1. GeSb4Se7 (P-3m1): GW (G0W0 from HSE06) theoretical energy band gap 0.52 eV
2. BaSr$_{2}$O$_{3}$ (P$\bar{3}$m1), native Sr interstitial ($\mathrm{Sr_{i}}$), in the growth limit that most favours this defect: r2SCAN with HSE06 band edges (remark: further charges may be stable) charge-state 0 formation energy (E$_{F}$ at the VB maximum) 6.13 eV
3. palladium(II) metaarsenate (PdAs$_{2}$O$_{6}$) (P$\bar{3}$1m), (11$\bar{2}$0) facet, 7.3 Å thick film: PET-OMat-S (machine-learned potential) γ$_{surf}$ 0.85 J/m2
4. Mn$_{3}$Pt (P6$_{3}$/mmc): r²SCAN ħω_p 3.63 eV, root mean square (RMS) electron velocity on the Fermi surface 3.86 ×10⁵ m/s, ρλ 16.1 ×10⁻¹⁶ Ω m², ħω_p,min 3.09 eV, maximum plasma energy ħω_p 4.51 eV, resistivity × MFP along the best axis 11.3 ×10⁻¹⁶ Ω m²
5. La$_{2}$Ir$_{3}$AlSi$_{4}$ (P$\bar{4}$m2): r²SCAN imaginary part of the dielectric constant due to interband transitions at 0.5 eV 66, imaginary part of the dielectric constant due to interband transitions at 0.75 eV 40, imaginary part of the dielectric constant due to interband transitions at 1 eV 25, imaginary part of the dielectric constant due to interband transitions at 1.25 eV 27, imaginary part of the dielectric constant due to interband transitions at 1.5 eV 23, imaginary part of the dielectric constant due to interband transitions at 2 eV 13
6. RbFeInF6 (C2): r2SCAN+U net spin moment 0.44 μB per atom
7. Y$_{2}$ScIrGa$_{3}$Ge$_{2}$ (Amm2): r²SCAN principal EFG component V$_{zz}$ at the Y site 2.69 ×10²¹ V/m², (V$_{xx}$ − V$_{yy}$)/V$_{zz}$ at the Y site 0.38, principal EFG component V$_{zz}$ at the Sc site 1.35 ×10²¹ V/m², (V$_{xx}$ − V$_{yy}$)/V$_{zz}$ at the Sc site 0.44, Sc NQCC (absolute value) 7.18 MHz, highest NQR transition frequency for Sc 1.51 MHz
8. BiS2 (C2/m): a photodiode's simulation (drift-diffusion, with HSE06's gap and carriers and r2SCAN+rVV10's spectrum) photodiode f$_{3dB}$ 4.64 GHz, product of 3 dB bandwidth and QE 4.63 GHz, photocurrent density at saturation 1419.8 A/cm², quantum efficiency at a wavelength of 850 nm 100 %
9. LaIrIn2 (Cmcm), (010) surface, 5.1 Å film: GGA-PBEsol vacuum work function 3.07 eV
10. La$_{2}$Mn$_{2}$Cu$_{15}$ (R$\bar{3}$m): r²SCAN ħω_p 2.70 eV, root mean square (RMS) electron velocity on the Fermi surface 2.68 ×10⁵ m/s, ρλ 20.0 ×10⁻¹⁶ Ω m², ħω_p,min 2.60 eV, maximum plasma energy ħω_p 2.75 eV, resistivity × MFP along the best axis 19.2 ×10⁻¹⁶ Ω m²
11. Zr$_{33.33}$O$_{66.67}$ glass (at.%), substitutional Ta impurity at the Zr site (TaZr), mean across sites: r²SCAN (remark: the same calculation in HSE06 failed its lab check; a learned potential made the glass) (+/0) charge transition level above the VBM 3.56 eV, (0/−) charge transition level above the VBM 3.81 eV, (+/−) charge transition level above the VBM 3.69 eV
12. Ba3Au2 (R-3m): r2SCAN+rVV10 absorption cross section per particle volume (C$_{abs}$/V) for a small sphere immersed in water, 400 to 700 nm 68 μm²/μm³, absorption cross section per particle volume (C$_{abs}$/V) for a small sphere immersed in water, 700 to 1350 nm 6.2 μm²/μm³
13. ML SnSe$_{2}$ on a TaC(100) electrode: r2SCAN+rVV10 (remark: the sheet didn't stay whole) work of separation without relaxation 1.313 J/m2, vertical separation d$_{z}$ at the interface 2.697 Å, contact work function 3.684 eV, vacuum level change (sheet-covered minus bare surface) 1.374 eV
14. BiSbTe3 (R3m), electrons: HSE06 with spin–orbit coupling Seebeck coefficient S at T = 600 K and doping concentration 1e+18 cm⁻³ 9 uV/K, Seebeck coefficient S at T = 600 K and doping concentration 1e+19 cm⁻³ -70 uV/K, Seebeck coefficient S at T = 600 K and doping concentration 1e+20 cm⁻³ -88 uV/K
15. Ti$_{2}$NbC$_{2}$ (C2/c): r²SCAN V/N 12.5 A^3/atom
16. HfCo$_{2}$Zn (P4/mmm): r²SCAN imaginary part of the dielectric constant due to interband transitions at 0.5 eV 51, imaginary part of the dielectric constant due to interband transitions at 0.75 eV 52, imaginary part of the dielectric constant due to interband transitions at 1 eV 43, imaginary part of the dielectric constant due to interband transitions at 1.25 eV 34, imaginary part of the dielectric constant due to interband transitions at 1.5 eV 30, imaginary part of the dielectric constant due to interband transitions at 2 eV 27
17. InGa$_{3}$Se$_{4}$ (P2/m), freestanding sheet, 1L: rVV10 cleaving energy 0.31 J/m2
18. BiSiTe$_{3}$ (P$\bar{3}$1m), Si monovacancy (VSi): r2SCAN+rVV10 with HSE06 band edges (remark: further charges may be stable) number of unpaired electrons in the +2 charge state 0.00, number of unpaired electrons in the 0 charge state 0.00, number of unpaired electrons in the -2 charge state 0.00, number of unpaired electrons in the -3 charge state 1, number of unpaired electrons in the -4 charge state 0.00
19. Mg$_{4}$NCl$_{5}$ (C2/m): r2SCAN+rVV10 effective electron mass at 3° to the a* axis 0.41 m_e, electron effective mass perpendicular to that direction 0.35 m_e
20. CH8N3O3P (P21): r2SCAN+rVV10 principal EFG component V$_{zz}$ at the C site 2.87 ×10²¹ V/m², (V$_{xx}$ − V$_{yy}$)/V$_{zz}$ at the C site 0.07, principal EFG component V$_{zz}$ at the P site 4.24 ×10²¹ V/m², (V$_{xx}$ − V$_{yy}$)/V$_{zz}$ at the P site 0.35
21. RuCo2NiAl2 (P3m1), at 5 GPa: HSE06 mean density of states in a window of roughly ±0.2 eV centred on E$_{F}$ 0.273 states/eV per atom, spin polarization around the Fermi energy -20.17 %, maximum spin magnetic moment on a single atom 1.607 μB
22. ZnZr6N4 (Cmcm): r²SCAN imaginary part of the dielectric constant due to interband transitions at 0.5 eV 59, imaginary part of the dielectric constant due to interband transitions at 0.75 eV 39, imaginary part of the dielectric constant due to interband transitions at 1 eV 34, imaginary part of the dielectric constant due to interband transitions at 1.25 eV 32, imaginary part of the dielectric constant due to interband transitions at 1.5 eV 28, imaginary part of the dielectric constant due to interband transitions at 2 eV 17
23. MoMnInC (P-3m1): r²SCAN J$_{s}$ 0.51 T, spin polarization P at the Fermi energy -21 %
24. Ru2NbIn (P4/mmm): r²SCAN imaginary part of the dielectric constant due to interband transitions at 3 eV 24, imaginary part of the dielectric constant due to interband transitions at 5 eV 14